Computed values

Crystal  Symmetry  Theory  Remark  Result
Re3SiAs6  Fmm2  r2SCAN+rVV10  -  conventional cell volume (80 atoms) 1318 Å³; volume per atom 16.47 Å³
W₂IrNi  Pmm2, orthorhombic  HSE12s  -  conventional cell volume (Z = 1) 55.46 Å³
CdZnBr2I2  Pmm2  PBE+D3(BJ)  -  conventional cell volume 204.8 Å³; number of atoms in the cell 6
Fe₈CoNi₃  C2/m, monoclinic  HSE12s  doubtful  conventional cell volume 303.6 Å³; number of atoms in the cell 24
GdSc₂₂TiTe₁₂S₂₄  Pm, monoclinic  r2SCAN+rVV10  -  conventional cell volume (Z = 1) 1496 Å³
TiW2Ni  P4/nmm  DFT-r2SCAN  -  conventional cell volume 116.5 Å³; number of formula units Z 2
chalcopyrite CdGeAs₂  -  DFT-PBEsol  -  conventional cell volume (Z = 4) 399.4 Å³; volume per atom 24.96 Å³
LiCaFeF₆  P4₂nm, tetragonal  DFT-r2SCAN  -  conventional cell volume (18 atoms) 225.7 Å³
Na2Ge2BiSbTe6  Cm  DFT-r2SCAN  -  conventional cell volume (Z = 2) 734.7 Å³
Cd₄Te₃Se  P4̄3m, cubic  DFT-PBE  -  conventional cell volume 280.5 Å³; number of formula units Z 1
YCrB₄  Cmmm, orthorhombic  DFT-r2SCAN  -  conventional cell volume (Z = 4) 236.2 Å³
ZrSnO4  I-4m2  DFT (LDA)  -  conventional cell volume 165.1 Å³; number of formula units Z 2